First-principles data

Pd5CuAl4 in P4/mmm by DFT (r2SCAN) → states at the Fermi level per eV per atom of its element (Pd 4d) 0.22, states at the Fermi level per eV per atom of its element (Cu 3d) 0.10, states at the Fermi level per eV per atom of its element (Al 3p) 0.31